Calculated properties

formula  space group  theory  largest spin moment within a sphere [μB]
SrCoAgGe  P4/nmm  r²SCAN  1.29
LiTl2VCl6  C2/m  r²SCAN+U+rVV10  1.73
KOs2O6  P-1  r²SCAN  0.40
Ti10CrSb5  I422  r²SCAN  2.60